C₆H₇NS (Pc)
functional: r2SCAN+rVV10
unit-cell volume: 296.4 Å³
number of formula units Z: 2

AgAuAl₂O₄ (P6̄m2)
functional: r2SCAN+D3(BJ)
unit-cell volume (8 atoms): 87.45 Å³

Co₄HfTiSi₄ (Cmmm)
functional: DFT-PBEsol
unit-cell volume: 254.7 Å³
number of formula units Z: 2
volume per atom: 12.73 Å³

lanthanum oxytelluride (La₂O₂Te) (I4/mmm)
functional: DFT (r2SCAN)
unit-cell volume (10 atoms): 224.6 Å³
volume per atom: 22.46 Å³

TaV2W3 (P4/mmm)
functional: SevenNet-l3i5 (machine-learned potential)
unit-cell volume (Z = 1): 92.86 Å³

NaBi2FeO6 (R3)
functional: r2SCAN+U+rVV10
unit-cell volume (hexagonal axes, 30 atoms): 399.6 Å³

ScTi₂Al₄ (I4/mmm)
functional: DFT (r2SCAN)
unit-cell volume (Z = 2): 244.1 Å³

CSi₃ (P3m1)
functional: DFT-PBE
unit-cell volume: 119.3 Å³
number of formula units Z: 2